DFT results

r2SCAN gives the H_i defect in tetragonal SnAl2MgAs4 (I-4, No. 82) a lattice volume expansion due to a single hydrogen interstitial of 15.0 Å³ and a net spin moment change of the simulation cell after inserting one hydrogen atom of 0.00 μ_B.